DFT results

Crystal; Space group; System; Functional; Remark; Result
MgH₄O₂Br₂; C2/m; -; DFT (r2SCAN); without LO-TO splitting; highest-frequency Γ mode without LO–TO splitting 3602 cm-1
Ag₂CdSnSeS₃; Cm; p-type carriers; r2SCAN+SOC; The undoped crystal's own electrons and holes change the coefficient by 10 μV/K or more up to 10¹⁸ per cm³ at 600 K and up to 10¹⁹ at 900 K, and the second set's often at heavier doping and lower temperature too. Those values, of which some even have their sign reversed, hang on the gap, and on giving electrons and holes the same relaxation time. r2SCAN usually makes a gap too narrow. HSE06 gives these bands a gap of 1.14 eV; "maximum power factor divided by relaxation time at 300 K 16 ×10¹⁰ W/(m K² s); maximum power factor divided by relaxation time at 600 K 41 ×10¹⁰ W/(m K² s); maximum power factor divided by relaxation time at 900 K 61 ×10¹⁰ W/(m K² s)"
TaNb; Pm-3m; -; DFT (r2SCAN); -; cell volume per atom 18.0 Å3/atom
ZnSc₂GeN₄; I-42m; in the unit cell of ZnIn₂GeN₄; DFT (PBEsol); -; "elastic stiffness coefficient c33 190.6 GPa; elastic stiffness coefficient c44 60.78 GPa; VRH Poisson's ratio 0.330; polycrystalline P-wave velocity 6.699 km/s; transverse sound velocity vt of the polycrystalline aggregate 3.377 km/s; Debye temperature ΘD from the average sound velocity 476.2 K"
K₂LaYTe₄; P2/m; -; r2SCAN+rVV10; -; "EFG tensor eigenvalue Vzz for La 1.77 ×10²¹ V/m²; La quadrupolar asymmetry parameter ηQ 0.57; La quadrupolar coupling constant CQ (absolute value) 8.81 MHz; highest La NQR frequency 1.82 MHz; EFG tensor eigenvalue Vzz for Y 0.63 ×10²¹ V/m²; Y quadrupolar asymmetry parameter ηQ 0.36"
InGaN₂(010) [wurtzite (10-10)]/HgCdO₂(100), lattice match 2; -; -; r2SCAN+rVV10 with HSE06 band edges; -; "hole barrier from InGaN₂ into HgCdO₂ 0.330 eV; electron barrier from HgCdO₂ into InGaN₂ 0.0738 eV"
Ca₃TeSe₂; P-3m1; -; r2SCAN+rVV10; -; "hole effective mass in the ab plane 0.57 m₀; hole effective mass along [001] 1.8 m₀"
MnCo; Imma; -; DFT (r2SCAN); -; cell volume per atom 12.4 Å3/atom
K₃La₂YS₆; C2/m; -; r2SCAN+rVV10; -; "EFG tensor eigenvalue Vzz for La 6.29 ×10²¹ V/m²; La quadrupolar asymmetry parameter ηQ 0.02; La quadrupolar coupling constant CQ (absolute value) 31.3 MHz; highest La NQR frequency 6.71 MHz; EFG tensor eigenvalue Vzz for Y 1.59 ×10²¹ V/m²; Y quadrupolar asymmetry parameter ηQ 0.05"
VRuAs; F-43m; -; DFT (r2SCAN); -; "B/G 3.16; longitudinal sound velocity vL 5.95 km/s; shear wave velocity 2.81 km/s; Debye-averaged speed of sound 3.16 km/s; Debye temperature (ΘD) 375 K; κL,min 1.0 W/mK"
Mn₂Pd₄InSn; R-3m; non-spin-polarized; vdW-DF-cx; doubtful: it includes the strain energy of another functional's geometry; ΔE vs. FM start 1860 meV per Mn atom
La₃Zn₂In₃; Cmcm; -; DFT (r2SCAN); -; "La 5d partial density of states at the Fermi level per eV per La atom 0.76; La 4f partial density of states at the Fermi level per eV per La atom 0.055; Zn 3d partial density of states at the Fermi level per eV per Zn atom 0.008; In 5s partial density of states at the Fermi level per eV per In atom 0.014; In 5p partial density of states at the Fermi level per eV per In atom 0.17"
Sr₂MgPd₃Al₄; P-4m2; -; DFT (r2SCAN); -; "first-neighbor distance r(Pd–Al) 2.56 angstrom; first-neighbor distance r(Mg–Al) 2.71 angstrom; first-neighbor distance r(Sr–Al) 3.31 angstrom"
Pt₅Cu₆Zn; Immm; -; DFT (r2SCAN); -; "Pt 5d partial density of states at the Fermi level per eV per Pt atom 0.37; Cu 3d partial density of states at the Fermi level per eV per Cu atom 0.18; Zn 3d partial density of states at the Fermi level per eV per Zn atom 0.005"
amorphous Ge42S33Se25; -; -; r2SCAN with HSE06's shift; a learned potential made the glass; n (λ = 1550 nm) 2.727
LiIn₅S₄Se₄; P-42m; -; SevenNet-0 (machine-learned potential); -; "elastic stiffness coefficient c44 14.03 GPa; VRH Poisson's ratio 0.265; polycrystalline P-wave velocity 2.998 km/s; transverse sound velocity vt of the polycrystalline aggregate 1.694 km/s; Debye temperature ΘD from the average sound velocity 184.8 K"